First-principles data

compound & space group & method & remark & formation energy [eV per atom] \\
\hline
CaAs2P & P-1 & r²SCAN+rVV10 & - & -0.69 \\
Rb3NiO3 & Cmcm & r²SCAN+U & - & -1.25 \\
Nb5In & #189 & HSE06 & - & 0.20 \\
ordered Ba2Mg0.5Cd0.5Bi2 & #8 & vdW-DF-cx & doubtful: it includes the strain energy of another functional's geometry & -0.89 \\